Cs2NiBi2 (space group Cmcm)
functional: DFT-PBE
total spin moment: 0.00 μB per formula unit

HfTiB2 (space group Pmc21)
functional: DFT-r2SCAN
magnetic moment: 0.00 μB per formula unit

Y3Fe2In (space group P4/mmm)
functional: DFT-PBEsol
remark: another spin order may be lower
net moment: 2.80 μB/formula unit

vanadium technetium boride VTcB (space group Cmcm, No. 63)
functional: DFT-r2SCAN
total magnetic moment: 0.00 μB per formula unit

scandium hafnium nitride Sc$_{4}$HfN$_{5}$ (space group I4/mmm, No. 139)
functional: DFT-r2SCAN
net magnetic moment: 0.00 μB/formula unit

Ag$_{12}$Zn$_{11}$In$_{12}$OsSe$_{36}$ (space group Cm, No. 8)
functional: r2SCAN+rVV10
remark: the magnetic order is undecided
total magnetic moment per formula unit: 0.00 μB

cerium monotelluride (space group Fm$\bar{3}$m, No. 225)
functional: DFT-PBE
magnetic moment: 0.95 μB per formula unit

lithium copper oxide Li$_{6}$CuO$_{4}$ (space group P4$_{2}$/nmc, No. 137)
functional: DFT-r2SCAN
net moment per formula unit: 1.00 μB

MnFeB3 (space group Cmcm)
functional: DFT-r2SCAN
total magnetic moment: 0.00 μB/formula unit

Rb4AuInSn3 (space group Cc)
functional: DFT-r2SCAN
magnetic moment: 0.00 μB per formula unit

cesium titanium vanadium fluoride CsTiVF$_{6}$ (space group Imma, No. 74)
functional: DFT-r2SCAN
net magnetic moment: 4.00 μB per formula unit

lithium tantalum nitride LiTa$_{2}$N$_{3}$ (space group C2/m, No. 12)
functional: DFT-r2SCAN
total magnetic moment: 0.00 μB/formula unit

sodium strontium cobalt oxide Na$_{2}$SrCoO$_{4}$ (space group I$\bar{4}$, No. 82)
functional: DFT-HSE06
remark: other calculations of this phase find no net moment
magnetic moment: 3.00 μB per formula unit

copper magnesium vanadium oxide CuMgVO$_{4}$ (space group Cmcm, No. 63)
functional: DFT-r2SCAN
net moment per formula unit: 0.00 μB

germanium(II) telluride (space group P6$_{3}$mc, No. 186)
functional: DFT-r2SCAN
total magnetic moment: 0.00 μB per formula unit

K5Li5Sb2 (space group P-3m1)
functional: DFT-r2SCAN
total spin moment per formula unit: 0.00 μB

palladium cadmium selenide Pd$_{5}$CdSe (space group P4/mmm, No. 123)
functional: DFT-r2SCAN
net moment: 0.00 μB/formula unit

Fe-Co compound FeCo (space group Fd$\bar{3}$m, No. 227)
functional: DFT-r2SCAN
total magnetic moment per formula unit: 4.7 μB

chromium bismuth oxide CrBiO$_{3}$ (space group Pm$\bar{3}$m, No. 221)
functional: DFT-PBEsol
remark: not the ground state
magnetic moment: 2.91 μB/formula unit

VPt2Al4 (space group R-3m)
functional: PBEsol+SOC
remark: not the ground state
magnetic moment: 0.00 μB/formula unit

Ba2MoO5 (space group Pna21)
functional: DFT-r2SCAN
magnetic moment: 0.00 μB per formula unit

YNiBO$_{4}$ (space group P2$_{1}$/m, No. 11)
functional: r2SCAN+U
total magnetic moment: 0.00 μB per formula unit

Mn-Sn compound Mn$_{3}$Sn (space group Pm$\bar{3}$n, No. 223)
functional: mTASK
remark: not the ground state
net moment: 12.42 μB/formula unit

cubic zirconium(IV) oxide
functional: r2SCAN+rVV10
total magnetic moment: 0.00 μB per formula unit